KCoUSe3 (Cmcm) by r2SCAN+rVV10 -> convex hull distance ΔE_hull 0.0 meV/atom, E_coh per atom 4.58 eV atom⁻¹, mass per unit volume 6.10 g cm⁻³, formation energy with SOC -1.243 eV atom⁻¹
CuGa2AsSe2 (Cmc21) by DFT (r2SCAN) -> Pugh's ductility index (B/G) 1.99, longitudinal elastic wave velocity (v_l) 4.45 km s⁻¹, shear wave velocity 2.44 km s⁻¹, Debye-averaged speed of sound 2.73 km s⁻¹, Debye temperature T_D 287 K, minimum lattice thermal conductivity 0.65 W/m·K
Ca₄Bi₂O (calcium bismuth oxide) (I4/mmm), (001)-oriented surface, terminated by Ca over Bi by r2SCAN+rVV10 -> energy of occupied surface states above the valence band maximum 0.15 eV, direction-averaged surface stress (tensile positive) 0.6 N/m
magnesium tungsten oxide (MgWO₄) (C2/c) by r2SCAN+rVV10 -> convex hull distance ΔE_hull 81 meV/atom, E_coh per atom 6.22 eV atom⁻¹, mass per unit volume 6.46 g cm⁻³, formation energy with SOC -2.606 eV atom⁻¹ [experiment: MgWO4 (P2/c): density 6.89 g/cm³, formation enthalpy -345.2 kcal/mol (298 K)]
AgTe₃ (silver telluride) (Im3̄m), (211)-oriented surface by DFT (r2SCAN) -> surface formation energy 0.2 J/m2
Y₈GaTe₄S₃ (R3̄m) by r2SCAN+rVV10 -> σ_abs/V for a small spherical nanoparticle in water at λ = 400–700 nm 23 μm²/μm³, σ_abs/V for a small spherical nanoparticle in water at λ = 700–1350 nm 10 μm²/μm³
Cu₃In₂GaSe₆ (copper indium gallium selenide) (C2), tin incorporated on the indium sublattice, site 2b at 0 0.75 0.5, in the growth that favours it most by r2SCAN with HSE06 band edges -> defect formation energy at the valence band maximum (q = +1) -0.24 eV, defect formation energy at the valence band maximum (q = 0) 0.70 eV, defect formation energy at the valence band maximum (q = -1) 1.99 eV
YZrP (Fmmm) by DFT (r2SCAN) -> volume per atom 21 Å³/atom